Computed values

Compound & Symmetry & Theory & Result \\
\hline
CdHfF6 & R-3 & r2SCAN+U & cell volume (hexagonal axes, 24 atoms) 404.2 Å³ \\
GaBAsSb & R3m & DFT-PBEsol & cell volume (hexagonal axes) 244.3 Å³; number of atoms in the cell 12 \\
Pd6Si2Ge & P-6 & DFT-PBEsol & cell volume V 127.4 Å³; number of formula units Z 1 \\
BiCl3 & P6_3/m & r2SCAN+rVV10 & unit-cell volume 200.8 Å³; number of atoms in the cell 8 \\
YMn4C3 & Pm & DFT-r2SCAN & cell volume V 383.7 Å³; number of atoms in the cell 32; volume per atom 11.99 Å³ \\
ZrVFe2Ir2Ga2 & P-4m2 & DFT-r2SCAN & unit cell volume 111.7 Å³; number of atoms in the cell 8 \\
PbGeTe6 & P4/mmm & DFT-r2SCAN & cell volume V 254.1 Å³; number of formula units Z 1 \\
hemimorphite (Zn4Si2O7(OH)2·H2O) & - & optB86b-vdW & unit cell volume 465.6 Å³; number of formula units Z 2; volume per atom 11.64 Å³ \\